First-principles data

CrAlO2Cl2 (space group Pmm2, no. 25), two-dimensional (2D) nanosheet, N = 2 layers
functional: DFT (PBE)
remark: doubtful
surface electron affinity: 4.91 eV

ordered Mg0.5Zn0.5O (space group P3m1, no. 156), copper on the zinc site (site 1 of 2), 12.5% Cu substitution
functional: HSEsol
calculated widest gap near the Fermi level: 1.556 eV
calculated gap between filled and empty levels: 0.000 eV
net spin moment of the cell: 1 μB
largest spin moment on one atom: 0.617 μB
observed: Mg0.5Zn0.5O (alloy): band gap = 4.5 eV (film, metastable solid solution)